Calculated properties

Q: What does r2SCAN give for triclinic Li4Sr4Ga3AlN8 (P1, triclinic)?
A: The cell volume is 260.2 Å³ and the number of atoms in the cell is 20.

Task: estimate the r2SCAN result for monoclinic SrW2O7 (P2_1/c, monoclinic).
Answer: cell volume (Z = 4) 514.4 Å³ and volume per atom 12.86 Å³